Simulation summary

Compound	Space group	Method	Average volume per atom [Å^3/atom]
LuSeBr	No. 59	r2SCAN+rVV10	29.0
MoCu3	P-1	r²SCAN	12.7